formula  symmetry  method  d ln M/d ln V  modulus of hydrostatic compression [GPa]
cubic NbNi$_{3}$Se$_{4}$  P$\bar{4}$3m  DFT (r2SCAN)  0.24  45.3
Y12MgCo6  Im-3  DFT (r2SCAN)  3.50  43.9